Computed values

crystal, symmetry, functional, 50 K vibrational entropy [J/(mol K)], 100 K vibrational entropy [J/(mol K)], 200 K vibrational entropy [J/(mol K)], 298 K vibrational entropy [J/(mol K)], 600 K vibrational entropy [J/(mol K)], 1000 K vibrational entropy [J/(mol K)]
Ba3V2S7, "P63, hexagonal", r2SCAN+rVV10, 54, 145, 295, 400, 599, 749